According to r2SCAN+rVV10, cubic Cs2AgInAt6 (Fm-3m) has a V_zz(Cs) of 0.00 ×10²¹ V/m², a V_zz(Ag) of 0.00 ×10²¹ V/m², a V_zz(In) of 0.00 ×10²¹ V/m², a V_zz(At) of 113 ×10²¹ V/m² and an astatine electric field gradient (EFG) asymmetry parameter of 0.00.
According to r2SCAN+U, trigonal KTlNpCl6 (P-31c) has a V_zz(K) of 0.86 ×10²¹ V/m², a potassium electric field gradient (EFG) asymmetry parameter of 0.00, a K quadrupolar coupling magnitude of 1.25 MHz, a highest K NQR frequency of 0.626 MHz, a V_zz(Tl) of 3.52 ×10²¹ V/m² and a thallium electric field gradient (EFG) asymmetry parameter of 0.00.
According to r²SCAN, orthorhombic SrCu2GaAl2 (Cmcm) has a V_zz(Sr) of -3.29 ×10²¹ V/m², a strontium electric field gradient (EFG) asymmetry parameter of 0.75, a Sr quadrupolar coupling magnitude of 24.2 MHz, a highest Sr NQR frequency of 3.85 MHz, a V_zz(Cu) of -1.83 ×10²¹ V/m² and a copper electric field gradient (EFG) asymmetry parameter of 0.54.
At the r²SCAN level, SrInIO6 (P-31c) shows a V_zz(Sr) of -2.71 ×10²¹ V/m², a strontium electric field gradient (EFG) asymmetry parameter of 0.00, a Sr quadrupolar coupling magnitude of 20.0 MHz, a highest Sr NQR frequency of 3.33 MHz, a V_zz(In) of 7.92 ×10²¹ V/m² and an indium electric field gradient (EFG) asymmetry parameter of 0.00.
According to r²SCAN, Ca2Ni2Zn15 (R-3m) has a V_zz(Ca) of -0.18 ×10²¹ V/m², a calcium electric field gradient (EFG) asymmetry parameter of 0.00, a Ca quadrupolar coupling magnitude of 0.179 MHz, a highest Ca NQR frequency of 0.038 MHz, a V_zz(Ni) of -1.45 ×10²¹ V/m² and a nickel electric field gradient (EFG) asymmetry parameter of 0.00.
According to r²SCAN, hexagonal Zr4SnN2S (P-6m2) has a V_zz(S) of 3.58 ×10²¹ V/m², a sulfur electric field gradient (EFG) asymmetry parameter of 0.00, a S quadrupolar coupling magnitude of 6.01 MHz and a highest S NQR frequency of 3.01 MHz.
At the r²SCAN level, orthorhombic CsRbAu2 (Amm2) shows a V_zz(Cs) of -3.45 ×10²¹ V/m², a cesium electric field gradient (EFG) asymmetry parameter of 0.63, a Cs quadrupolar coupling magnitude of 0.286 MHz, a highest Cs NQR frequency of 0.059 MHz, a V_zz(Rb) of -2.37 ×10²¹ V/m² and a rubidium electric field gradient (EFG) asymmetry parameter of 0.04.
At the r²SCAN level, orthorhombic Zr11Co4Zn9 (Cmmm) shows a V_zz(Co) of 7.00 ×10²¹ V/m², a cobalt electric field gradient (EFG) asymmetry parameter of 0.80, a Co quadrupolar coupling magnitude of 71.1 MHz and a highest Co NQR frequency of 14.2 MHz.
According to r²SCAN, tetragonal Ca2Pd3CuAl4 (P-4m2) has a V_zz(Ca) of 0.94 ×10²¹ V/m², a calcium electric field gradient (EFG) asymmetry parameter of 0.18, a Ca quadrupolar coupling magnitude of 0.926 MHz, a highest Ca NQR frequency of 0.198 MHz, a V_zz(Cu) of 3.43 ×10²¹ V/m² and a copper electric field gradient (EFG) asymmetry parameter of 0.00.
At the r2SCAN+rVV10 level, monoclinic Sr2MgCl6 (P21/c) shows a V_zz(Sr) of -3.06 ×10²¹ V/m², a strontium electric field gradient (EFG) asymmetry parameter of 0.30, a Sr quadrupolar coupling magnitude of 22.6 MHz, a highest Sr NQR frequency of 3.73 MHz, a V_zz(Mg) of 0.66 ×10²¹ V/m² and a magnesium electric field gradient (EFG) asymmetry parameter of 0.97.
At the r²SCAN level, Y4Fe2InGe4 (C2/m) shows a V_zz(Fe) of 1.71 ×10²¹ V/m², an iron electric field gradient (EFG) asymmetry parameter of 0.92, a V_zz(In) of -8.83 ×10²¹ V/m², an indium electric field gradient (EFG) asymmetry parameter of 0.70, an In quadrupolar coupling magnitude of 165 MHz and a highest In NQR frequency of 26.3 MHz.
According to r²SCAN, rhombohedral Mg4Au3Bi (R-3m) has a V_zz(Bi) of 36.4 ×10²¹ V/m², a bismuth electric field gradient (EFG) asymmetry parameter of 0.00, a Bi quadrupolar coupling magnitude of 371 MHz and a highest Bi NQR frequency of 61.9 MHz.
According to r²SCAN, trigonal TiNbAlC (P-3m1) has a V_zz(Ti) of 2.67 ×10²¹ V/m², a titanium electric field gradient (EFG) asymmetry parameter of 0.00, a Ti quadrupolar coupling magnitude of 15.9 MHz, a highest Ti NQR frequency of 3.42 MHz, a V_zz(Nb) of 3.40 ×10²¹ V/m² and a niobium electric field gradient (EFG) asymmetry parameter of 0.00.
According to r²SCAN, cubic Laves phase ZrIr2 has a V_zz(Zr) of 0.00 ×10²¹ V/m².
At the r²SCAN level, monoclinic LiLa2OsO6 (P21/c) shows a V_zz(Li) of -0.034 ×10²¹ V/m², a Li quadrupolar coupling magnitude of 0.033 MHz, a highest Li NQR frequency of 0.017 MHz, a V_zz(La) of -10.3 ×10²¹ V/m² and a lanthanum electric field gradient (EFG) asymmetry parameter of 0.49.
At the r2SCAN+rVV10 level, tetragonal BaSrSeF2 (P4mm) shows a V_zz(Ba) of 11.8 ×10²¹ V/m², a barium electric field gradient (EFG) asymmetry parameter of 0.00, a Ba quadrupolar coupling magnitude of 67.6 MHz, a highest Ba NQR frequency of 33.8 MHz, a V_zz(Sr) of 1.77 ×10²¹ V/m² and a strontium electric field gradient (EFG) asymmetry parameter of 0.00.
According to r²SCAN, tetragonal ScTa2Pt9 (P4/mmm) has a V_zz(Sc) of 0.47 ×10²¹ V/m², a scandium electric field gradient (EFG) asymmetry parameter of 0.00, a Sc quadrupolar coupling magnitude of 2.51 MHz, a highest Sc NQR frequency of 0.539 MHz and a tantalum electric field gradient (EFG) asymmetry parameter of 0.00.
At the r²SCAN level, tetragonal Ta2Rh2GaSb (I-42d) shows a V_zz(Ga) of -1.14 ×10²¹ V/m², a gallium electric field gradient (EFG) asymmetry parameter of 0.00, a Ga quadrupolar coupling magnitude of 4.73 MHz, a highest Ga NQR frequency of 2.36 MHz, a V_zz(Sb) of 1.65 ×10²¹ V/m² and an antimony electric field gradient (EFG) asymmetry parameter of 0.00.
According to r²SCAN, cubic Cs2LiCr(CN)6 (Fm-3m) has a V_zz(C) of -6.15 ×10²¹ V/m², a carbon electric field gradient (EFG) asymmetry parameter of 0.00, a V_zz(N) of -9.10 ×10²¹ V/m², a nitrogen electric field gradient (EFG) asymmetry parameter of 0.00, a N quadrupolar coupling magnitude of 4.50 MHz and a highest N NQR frequency of 3.37 MHz.
According to r²SCAN, monoclinic Sc8RhPd2 (C2/m) has a V_zz(Rh) of -6.74 ×10²¹ V/m², a rhodium electric field gradient (EFG) asymmetry parameter of 0.53, a V_zz(Pd) of -8.08 ×10²¹ V/m², a palladium electric field gradient (EFG) asymmetry parameter of 0.35, a Pd quadrupolar coupling magnitude of 129 MHz and a highest Pd NQR frequency of 37.8 MHz.
According to r²SCAN, monoclinic Mg3In4Sn (C2/m) has a V_zz(Sn) of -18.3 ×10²¹ V/m² and a tin electric field gradient (EFG) asymmetry parameter of 0.84.
At the r²SCAN level, tetragonal Cu2PtAl (I-4m2) shows a V_zz(Pt) of 0.00 ×10²¹ V/m², a V_zz(Al) of -0.67 ×10²¹ V/m², an aluminum electric field gradient (EFG) asymmetry parameter of 0.00, an Al quadrupolar coupling magnitude of 2.39 MHz and a highest Al NQR frequency of 0.716 MHz.
At the r²SCAN level, tetragonal NaBiCr2O8 (I-4m2) shows a V_zz(Na) of 0.52 ×10²¹ V/m², a sodium electric field gradient (EFG) asymmetry parameter of 0.00, a Na quadrupolar coupling magnitude of 1.31 MHz, a highest Na NQR frequency of 0.655 MHz, a V_zz(Bi) of 4.83 ×10²¹ V/m² and a bismuth electric field gradient (EFG) asymmetry parameter of 0.00.
According to r²SCAN, KLiMnSe2 (I-4m2) has a V_zz(K) of -0.064 ×10²¹ V/m², a potassium electric field gradient (EFG) asymmetry parameter of 0.02, a K quadrupolar coupling magnitude of 0.093 MHz, a highest K NQR frequency of 0.047 MHz, a V_zz(Li) of -0.006 ×10²¹ V/m² and a lithium electric field gradient (EFG) asymmetry parameter of 0.03.
At the r²SCAN level, trigonal Cu2GaAlO4 (P-3m1) shows a V_zz(Cu) of -7.69 ×10²¹ V/m², a copper electric field gradient (EFG) asymmetry parameter of 0.00, a Cu quadrupolar coupling magnitude of 40.9 MHz, a highest Cu NQR frequency of 20.5 MHz, a V_zz(Ga) of 2.05 ×10²¹ V/m² and a gallium electric field gradient (EFG) asymmetry parameter of 0.00.
According to r²SCAN, Gd3Ni2Hg2 (Cmmm) has a V_zz(Ni) of 4.27 ×10²¹ V/m², a nickel electric field gradient (EFG) asymmetry parameter of 0.44, a Ni quadrupolar coupling magnitude of 16.7 MHz and a highest Ni NQR frequency of 8.63 MHz.
At the r²SCAN level, orthorhombic ScNi5Si2 (Immm) shows a V_zz(Sc) of -2.11 ×10²¹ V/m², a scandium electric field gradient (EFG) asymmetry parameter of 0.59, a Sc quadrupolar coupling magnitude of 11.2 MHz, a highest Sc NQR frequency of 2.31 MHz, a V_zz(Si) of 2.47 ×10²¹ V/m² and a silicon electric field gradient (EFG) asymmetry parameter of 0.16.
According to r²SCAN, cubic Zr3NbN (Pm-3m) has a V_zz(Zr) of -12.6 ×10²¹ V/m², a zirconium electric field gradient (EFG) asymmetry parameter of 0.00, a Zr quadrupolar coupling magnitude of 53.7 MHz, a highest Zr NQR frequency of 16.1 MHz, a V_zz(Nb) of 0.00 ×10²¹ V/m² and a V_zz(N) of 0.00 ×10²¹ V/m².
According to r²SCAN, tetragonal Ti5Pt4Ga (P4/mmm) has a V_zz(Ga) of -9.14 ×10²¹ V/m², a gallium electric field gradient (EFG) asymmetry parameter of 0.00, a Ga quadrupolar coupling magnitude of 37.8 MHz and a highest Ga NQR frequency of 18.9 MHz.
According to r2SCAN+rVV10, monoclinic Tl3Ca2UTe6 (C2/m) has a V_zz(Ca) of -0.25 ×10²¹ V/m², a calcium electric field gradient (EFG) asymmetry parameter of 0.80, a Ca quadrupolar coupling magnitude of 0.251 MHz and a highest Ca NQR frequency of 0.050 MHz.
At the r²SCAN level, monoclinic Ba5NiAu (C2/c) shows a V_zz(Ni) of -5.83 ×10²¹ V/m², a nickel electric field gradient (EFG) asymmetry parameter of 0.27, a Ni quadrupolar coupling magnitude of 22.8 MHz and a highest Ni NQR frequency of 11.6 MHz.
At the r2SCAN+rVV10 level, monoclinic ZnPtCl6 (C2) shows a V_zz(Zn) of 1.09 ×10²¹ V/m², a zinc electric field gradient (EFG) asymmetry parameter of 0.35, a Zn quadrupolar coupling magnitude of 3.20 MHz and a highest Zn NQR frequency of 0.940 MHz.